Calculated properties

MgNi2Al (space group P63/mmc, no. 194) by DFT-PBEsol -> softest optical mode frequency at q = 0 (negative if unstable) 109.2 1/cm, e-ph resistivity at room temperature (I ∥ ab) 8.667 μΩ·cm, phonon contribution to the c-axis resistivity at room temperature 12.25 μΩ·cm, electron-phonon coupling strength λ 0.313, electronic mean free path ℓ at room temperature 10.22 nm
RePt2 (space group Cmcm) by DFT-PBEsol -> softest optical mode frequency at q = 0 (negative if unstable) 100.8 1/cm
Be2Cd3Se5 (space group R3m), on the lattice of Be2Zn3Se5 by hybrid DFT (HSE06) -> softest optical mode frequency at q = 0 (negative if unstable) -29.96 1/cm
In4PNSb2 (space group Amm2, no. 38) by DFT (r2SCAN) -> softest optical mode frequency at q = 0 (negative if unstable) 34.82 1/cm
Sr2Mn2OTe2F2 (space group I4/mmm, no. 139), -0.5% [110] uniaxial strain by DFT-PBEsol -> softest optical mode frequency at q = 0 (negative if unstable) 56.91 1/cm
Ba3Ga4O9 (space group R-3m) by DFT-PBEsol -> softest optical mode frequency at q = 0 (negative if unstable) -38.71 1/cm, mean high-frequency relative permittivity 4.846, direction-averaged n(0) 2.201, double refraction (n_e − n_o) 0.057
LaMg6In2 (space group P4/mmm, no. 123) by DFT (r2SCAN) -> softest optical mode frequency at q = 0 (negative if unstable) 61.45 1/cm
NiPt5Fe2 (space group I4/mmm, no. 139), (001) in-plane biaxial strain of -1.2% by DFT-PBEsol -> softest optical mode frequency at q = 0 (negative if unstable) 64.81 1/cm